First-principles data

At the MACE-MPA-0 (machine-learned potential) level, IrCuAl$_{4}$ (C2/m, No. 12) shows a unit cell volume (12 atoms) of 170.6 Å³.